tetragonal V2CoRh (P4/mmm, no. 123) | DFT-r2SCAN | permittivity at 633 nm (ε1): -3.4 | permittivity at 633 nm (ε2): 39
orthorhombic MgPtO2 (Cmmm, no. 65) | DFT-r2SCAN | permittivity at 633 nm (ε1): -4.0 | permittivity at 633 nm (ε2): 4.8